Calculated properties

Within r2SCAN, LiVO$_{2}$F$_{2}$ (No. 14) (metal: Li, start: crystal) is found to have a reduction limit V$_{red}$ (vs. Li) of 3.73 V, a Q$_{red}$ (first step, Li uptake) of 70 mAh/g, an oxidative stability limit versus lithium of 4.38 V and a theoretical Li capacity of the first oxidation plateau of 105 mAh/g.